Simulation summary

formula & symmetry & system & functional & result \\
\hline
L12 TiAl3 & Pm-3m, cubic & uniaxial [110] strain of -3%, laterally clamped & EAM (force field) & energy relative to the unstrained cell 11.22 meV/atom; uniaxial stress, positive in tension -7.684 GPa \\
Ag8Ni & I4/mmm, tetragonal & under biaxial strain of -1.5% in the (001) plane & EAM (force field) & energy relative to the unstrained cell 2.345 meV/atom; mean in-plane stress, positive in tension -1.569 GPa \\
4H-ZnS & - & -1.2% [11-20] uniaxial strain & PBEsol & energy relative to the unstrained cell 0.831 meV/atom; uniaxial stress, positive in tension -1.157 GPa \\
ordered AlP0.5As0.5 & Pmn21, orthorhombic & -2.4% [010] uniaxial strain & MACE-MPA-0 (machine-learned potential) & energy relative to the unstrained cell 4.092 meV/atom; uniaxial stress, positive in tension -2.418 GPa \\
MgHg2S3 & Cc, monoclinic & uniaxial [010] strain of +3.6%, laterally clamped & r2SCAN & energy relative to the unstrained cell 8.544 meV/atom; uniaxial stress, positive in tension 3.015 GPa \\
ordered AgAlSe1.5Te0.5 & C2, monoclinic & under biaxial strain of -3% in the (001) plane & PET-OMAD-S (machine-learned potential) & energy relative to the unstrained cell 9.590 meV/atom; mean in-plane stress, positive in tension -1.968 GPa \\
tetragonal CaWO4 & - & +3% [001] uniaxial strain & SevenNet-l3i5 (machine-learned potential) & energy relative to the unstrained cell 3.043 meV/atom; uniaxial stress, positive in tension 2.306 GPa \\
Ga4B2As3Sb3 & P3m1, trigonal & under biaxial strain of +0.5% in the (0001) plane & rSCAN & energy relative to the unstrained cell 0.523 meV/atom; mean in-plane stress, positive in tension 0.746 GPa \\